distrontium divanadate (Sr2V2O7) (P-1)
functional: r2SCAN meta-GGA
isochoric specific heat at 298 K: 0.532 J/(g K)

BaFeMn2O9Si2 (C2)
functional: r2SCAN+U
isochoric specific heat at 298 K: 0.534 J/(g K)

Cl4Cs2I2Pd (I4/mmm)
functional: r2SCAN+rVV10
isochoric specific heat at 298 K: 0.280 J/(g K)

MgO8S2Sr (R-3)
functional: r2SCAN meta-GGA
isochoric specific heat at 298 K: 0.639 J/(g K)

Bi2MgPdO6 (P21/c)
functional: r2SCAN meta-GGA
isochoric specific heat at 298 K: 0.312 J/(g K)

Ba2WN3 (P-1)
functional: r2SCAN meta-GGA
isochoric specific heat at 298 K: 0.246 J/(g K)

C6H4N10S2Zn (C2/c)
functional: r2SCAN+rVV10
isochoric specific heat at 298 K: 0.823 J/(g K)

ordered Mg0.8Hg0.2S (R3m)
functional: r2SCAN meta-GGA
isochoric specific heat at 298 K: 0.484 J/(g K)

LaGaOS2 (Pbcm)
functional: r2SCAN meta-GGA
isochoric specific heat at 298 K: 0.374 J/(g K)

jimboite (manganese orthoborate)
functional: r2SCAN+U
isochoric specific heat at 298 K: 0.659 J/(g K)

CsGdO12P4 (P21/c)
functional: r2SCAN meta-GGA
isochoric specific heat at 298 K: 0.477 J/(g K)

Th2S3-type dititanium trioxide
functional: r2SCAN+U
isochoric specific heat at 298 K: 0.638 J/(g K)